First-principles data

- Zr4Fe [I4/m]: r2SCAN maximum sphere-projected spin moment 1.65 Bohr magnetons
- titanium oxide Ti3O5 [P2/c, #13]: r2SCAN+U maximum sphere-projected spin moment 0.63 Bohr magnetons, total energy of the lowest non-AM ordering minus that of the lowest AM ordering 0.0 meV per magnetic atom